First-principles data

r2SCAN predicts that α-bismuth (+1.5% shear deformation between [1-100] and [11-20]) (remark: doubtful: the k-mesh, or the interpolation on it, may be too coarse) has a density of states within about 0.2 eV of the Fermi energy of 0.074 states/eV per atom. LDA predicts that SrNiGeN (space group P4/nmm) (remark: doubtful) has a density of states within about 0.2 eV of the Fermi energy of 0.302 states/eV per atom. HSE06 predicts that Hf$_2$Ge (space group I4/mcm) (-0.8% isotropic strain within the (110) plane) has a density of states within about 0.2 eV of the Fermi energy of 0.335 states/eV per atom, an E(ε) − E(0) of 2.087 meV/atom and a half-trace of the in-plane stress tensor (compression negative) of -2.372 GPa. LDA gives V$_2$Pb (space group I4/mmm) a density of states within about 0.2 eV of the Fermi energy of 0.663 states/eV per atom, an average Fermi velocity of 3.058 10⁵ m/s, a Voigt–Reuss–Hill shear modulus of 74.36 GPa, an aggregate Young's modulus Y (VRH) of 192.1 GPa, a second-order elastic constant C$_{11}$ of 255.1 GPa and a second-order elastic constant C$_{12}$ of 125.0 GPa. HSE06 gives TaVSi$_4$ (space group Cm) (keeping the TaNbSi$_4$ lattice) a density of states within about 0.2 eV of the Fermi energy of 0.452 states/eV per atom. PBEsol gives TaRh$_2$ (space group Cmmm) a density of states within about 0.2 eV of the Fermi energy of 0.497 states/eV per atom. PBEsol gives Pt$_2$Pd$_3$Si$_4$ (space group P3m1) (at 5 GPa) a density of states within about 0.2 eV of the Fermi energy of 0.366 states/eV per atom. r2SCAN gives CrMo$_3$Ru$_2$ (space group R-3m) (+1.2% isotropic strain within the (11-20) plane) a density of states within about 0.2 eV of the Fermi energy of 0.640 states/eV per atom, an E(ε) − E(0) of 5.929 meV/atom and a half-trace of the in-plane stress tensor (compression negative) of 5.298 GPa. LDA predicts that GaGe$_2$Bi (space group I-42d) (keeping the GaGe$_2$Sb lattice) has a density of states within about 0.2 eV of the Fermi energy of 0.098 states/eV per atom. HISS gives a (100) slab of LaNiAgSi$_2$ (space group P4/nmm) (6.3 Å slab) (remark: doubtful) a density of states within about 0.2 eV of the Fermi energy of 0.448 states/eV per atom. HISS predicts that NbRuIrCo (space group Pmmm) (at 1.5 GPa) has a density of states within about 0.2 eV of the Fermi energy of 0.406 states/eV per atom and an average Fermi velocity of 6.603 10⁵ m/s. LAK predicts that In$_3$BN$_2$As$_2$ (space group Pmm2) has a density of states within about 0.2 eV of the Fermi energy of 0.391 states/eV per atom. r2SCAN+SOC predicts that CsRbAuF$_6$ (space group Cm) (remark: doubtful: the average over energy may be far from the value at the Fermi level itself, and can even change the other way) has a density of states within about 0.2 eV of the Fermi energy of 0.601 states/eV per atom. LDA predicts that PdCu$_2$Li$_2$ (space group R-3m) has a density of states within about 0.2 eV of the Fermi energy of 0.259 states/eV per atom. HSE06 predicts that ZrHf$_2$Ru (space group P4mm) (keeping the ZrTa$_2$Ru lattice) has a density of states within about 0.2 eV of the Fermi energy of 0.716 states/eV per atom and an average Fermi velocity of 4.817 10⁵ m/s. LDA gives CaLaS$_2$ (space group P4/mmm) a density of states within about 0.2 eV of the Fermi energy of 0.303 states/eV per atom, an average Fermi velocity of 7.337 10⁵ m/s, a Voigt–Reuss–Hill shear modulus of 45.49 GPa, an aggregate Young's modulus Y (VRH) of 115.2 GPa, a second-order elastic constant C$_{11}$ of 138.8 GPa and a second-order elastic constant C$_{12}$ of 84.82 GPa. SCAN+rVV10 gives BaPdZn$_2$Si (space group I4mm) a density of states within about 0.2 eV of the Fermi energy of 0.427 states/eV per atom. r2SCAN gives CaYIr$_4$ (space group F-43m) (+1% isotropic strain within the (001) plane) a density of states within about 0.2 eV of the Fermi energy of 0.860 states/eV per atom, an E(ε) − E(0) of 2.764 meV/atom and a half-trace of the in-plane stress tensor (compression negative) of 2.488 GPa. PBEsol predicts that MoCo$_2$Ti (space group P4/mmm) (at 10 GPa) has a density of states within about 0.2 eV of the Fermi energy of 1.111 states/eV per atom, an average Fermi velocity of 3.609 10⁵ m/s and an enthalpy difference with respect to the I4/mmm structure of 8.93 meV/atom. PBEsol+SOC gives Ru2Al3 (space group I4/mmm) a density of states within about 0.2 eV of the Fermi energy of 0.268 states/eV per atom. PBEsol predicts that Cu$_2$InBO$_4$ (space group I-4) has a density of states within about 0.2 eV of the Fermi energy of 0.460 states/eV per atom. optB86b-vdW gives Pt3Cu3Ga2 (space group Pmmm) a density of states within about 0.2 eV of the Fermi energy of 0.257 states/eV per atom. HSE03 predicts that the (010) surface of HfZr4CN4 (space group Imm2) (4.6 Å film) (remark: doubtful) has a density of states within about 0.2 eV of the Fermi energy of 0.385 states/eV per atom. HSE06 gives In$_3$Sb$_2$ (space group P-3m1) a density of states within about 0.2 eV of the Fermi energy of 0.291 states/eV per atom. HSE06 gives Mg$_2$Ir$_2$P (space group P4/mbm) a density of states within about 0.2 eV of the Fermi energy of 0.352 states/eV per atom. r2SCAN-L gives epsilon-Cu$_3$Sn (space group Pmmn) (+1.6% biaxial strain parallel to (001), zero out-of-plane strain) a density of states within about 0.2 eV of the Fermi energy of 0.270 states/eV per atom. HSE06 gives Mg6AlGa (space group P4/mmm) a density of states within about 0.2 eV of the Fermi energy of 0.352 states/eV per atom. PBEsol gives PtPd$_3$Ni$_2$Si$_3$ (space group Amm2) (-0.75% isotropic strain within the (001) plane) a density of states within about 0.2 eV of the Fermi energy of 0.230 states/eV per atom, an E(ε) − E(0) of 1.147 meV/atom and a half-trace of the in-plane stress tensor (compression negative) of -1.800 GPa. HSE12s gives Hf$_2$ZrTiN$_4$ (space group Pmmm) a density of states within about 0.2 eV of the Fermi energy of 0.289 states/eV per atom, a Voigt–Reuss–Hill shear modulus of 181.0 GPa, an aggregate Young's modulus Y (VRH) of 450.0 GPa, an isotropic Poisson ratio (VRH) of 0.243, a longitudinal wave velocity of the polycrystalline aggregate of 7.176 km s⁻¹ and a transverse sound velocity v$_t$ of the polycrystalline aggregate of 4.182 km s⁻¹. HSE12s+SOC predicts that Ba$_2$CoAgC (space group P4/mmm) (remark: doubtful: the cells may be in different spin or electronic states, so their differences needn't come from the stated change) has a density of states within about 0.2 eV of the Fermi energy of 0.399 states/eV per atom. PBEsol predicts that V$_4$CrMn (space group P4/mmm) has a density of states within about 0.2 eV of the Fermi energy of 0.855 states/eV per atom. LDA gives FeCu2Au (space group R-3m) a density of states within about 0.2 eV of the Fermi energy of 0.625 states/eV per atom, an average Fermi velocity of 4.505 10⁵ m/s, an electron spin polarization in an energy window around E$_F$ of -46.36 % and a largest atomic spin magnetic moment of 2.493 μB.